DFT results

formula	space group	method	wavelength of the dip in reflectivity [nm]	minimum reflectance of the dip [%]
CoFeTi<sub>2</sub>	P4/mmm, tetragonal	r²SCAN	460	50
MgPd4Ga2Al	R-3m	r²SCAN	470	21
ZnPtPdTi	I-4m2, tetragonal	r²SCAN	430	46
Ag5PTe6	C2/m	r2SCAN+rVV10	720	53
ordered Hf<sub>0.5</sub>Zr<sub>0.5</sub>Ni<sub>2</sub>Al	P-6m2, hexagonal	r²SCAN	630	41
ZrMgSc	P4/nmm, tetragonal	r²SCAN	440	51
Hf2Pd4ZnAl	P-3m1	r²SCAN	570	31
Ni<sub>4</sub>HfSc<sub>3</sub>	I4/mmm, tetragonal	r²SCAN	570	34
ZrSrP<sub>2</sub>	R-3m, rhombohedral	r²SCAN	440	24
Zr<sub>2</sub>Ba<sub>3</sub>S<sub>6</sub>	R-3c, rhombohedral	r2SCAN+rVV10	700	11
La	Im-3m	r²SCAN	690	65
Sr3Pt4As4	Immm	r²SCAN	430	32